Calculations on tetragonal Ru$_3$TaGe$_2$ (P4/mmm) with PET-OMat-S (machine-learned potential) yield a volume of the conventional unit cell of 87.92 Å³ and a number of formula units Z of 1. Calculations on tetragonal Sc$_2$Rb$_2$P$_2$S (I4/mmm) with PET-MAD-S 1.6 (machine-learned potential) yield a unit cell volume (Z = 2) of 396.3 Å³.